HgLaSiZn2 in No. 107
functional: HSE06 hybrid DFT
unit cell volume: 205.5 Å³
number of formula units Z: 2

BSc3Sn in No. 221
functional: DFT (PBEsol)
volume of the unit cell (Z = 1): 97.35 Å³